DFT results

We ran r2SCAN on monoclinic Y₂MgPdO₆ (space group P2₁/c, no. 14) and found that its elastic constant (C46) is -3.0 GPa.

When rhombohedral Sr₂Pd₃O₈ (space group R3̄m, no. 166) is calculated with r2SCAN, the elastic constant (C11) is 198 GPa, the elastic constant (C12) is 101 GPa, the elastic constant (C13) is 84.0 GPa, the elastic constant (C33) is 161 GPa, the elastic constant (C44) is 33.9 GPa and the elastic constant (C14) is -11.4 GPa.

We ran r2SCAN on wurtz-kesterite Li₂ZnSnSe₄ and found that its elastic constant (C11) is 67.8 GPa, its elastic constant (C12) is 20.1 GPa, its elastic constant (C13) is 20.3 GPa, its elastic constant (C22) is 60.0 GPa, its elastic constant (C23) is 27.6 GPa and its elastic constant (C33) is 51.2 GPa.

When rhombohedral Ba₈RhPt₃ (space group R3̄m, no. 166) is calculated with r²SCAN+rVV10, the elastic constant (C11) is 36.3 GPa, the elastic constant (C12) is 13.8 GPa, the elastic constant (C13) is 9.2 GPa, the elastic constant (C33) is 14.4 GPa, the elastic constant (C44) is 4.4 GPa and the elastic constant (C14) is 1.6 GPa.

We ran r2SCAN on orthorhombic CaYCuTeS₂ (space group Cmcm, no. 63) and found that its elastic constant (C44) is -0.2 GPa, its elastic constant (C55) is 27.0 GPa and its elastic constant (C66) is 25.7 GPa.

When orthorhombic Fe₂Ir (space group Cmcm, no. 63) is calculated with r2SCAN, the elastic constant (C44) is 60.2 GPa, the elastic constant (C55) is 142 GPa and the elastic constant (C66) is 132 GPa.

When Sr2MgF6 (space group P21/c) is calculated with r2SCAN, the elastic constant (C44) is 33.1 GPa, the elastic constant (C55) is 24.5 GPa, the elastic constant (C66) is 34.3 GPa, the elastic constant (C15) is 0.3 GPa, the elastic constant (C25) is -3.1 GPa and the elastic constant (C35) is 7.1 GPa.

When monoclinic KVO₂(SeO₄)·H₂O (space group P2₁/c, no. 14) is calculated with r2SCAN, the elastic constant (C44) is 16.9 GPa, the elastic constant (C55) is 21.0 GPa, the elastic constant (C66) is 16.0 GPa, the elastic constant (C15) is -6.9 GPa, the elastic constant (C25) is -6.2 GPa and the elastic constant (C35) is -4.8 GPa.

When double perovskite Ca₂NiWO₆ is calculated with r²SCAN+U, the elastic constant (C46) is 0.7 GPa.

We ran r2SCAN on tetragonal Rh₄Zn₂SnGe (space group P4/mmm, no. 123) and found that its elastic constant (C11) is 288 GPa, its elastic constant (C12) is 134 GPa, its elastic constant (C13) is 179 GPa, its elastic constant (C33) is 236 GPa, its elastic constant (C44) is 89.4 GPa and its elastic constant (C66) is 103 GPa.

We ran r2SCAN on orthorhombic Ni₃Pt₃Ga₂ (space group Pmmm, no. 47) and found that its elastic constant (C11) is 315 GPa, its elastic constant (C12) is 169 GPa, its elastic constant (C13) is 178 GPa, its elastic constant (C22) is 309 GPa, its elastic constant (C23) is 170 GPa and its elastic constant (C33) is 286 GPa.

When monoclinic BaLaInS₄ (space group P2₁/m, no. 11) is calculated with r²SCAN+rVV10 (remark: elastically unstable), the elastic constant (C46) is -8.7 GPa.

We ran r2SCAN on Cu2F5 (space group P-1) and found that its elastic constant (C24) is -1.7 GPa, its elastic constant (C25) is 1.8 GPa, its elastic constant (C26) is -2.4 GPa, its elastic constant (C34) is -5.6 GPa, its elastic constant (C35) is -17.2 GPa and its elastic constant (C36) is 5.1 GPa.

We ran r²SCAN+U on rhombohedral FePdF₆ (space group R3̄, no. 148) and found that its elastic constant (C11) is 63.8 GPa, its elastic constant (C12) is -2.3 GPa, its elastic constant (C13) is 33.3 GPa, its elastic constant (C33) is 94.4 GPa, its elastic constant (C44) is 48.4 GPa and its elastic constant (C14) is -23.3 GPa.

When hexagonal HfCu₂ (space group P6/mmm, no. 191) is calculated with r2SCAN, the elastic constant (C11) is 248 GPa, the elastic constant (C12) is 120 GPa, the elastic constant (C13) is 96.7 GPa, the elastic constant (C33) is 177 GPa and the elastic constant (C44) is 47.5 GPa.

We ran r2SCAN on monoclinic Cs₂RbFe(CN)₆ (space group P2₁/c, no. 14) and found that its elastic constant (C44) is 5.1 GPa, its elastic constant (C55) is 3.8 GPa, its elastic constant (C66) is 6.4 GPa, its elastic constant (C15) is 0.0 GPa, its elastic constant (C25) is -0.2 GPa and its elastic constant (C35) is 1.9 GPa.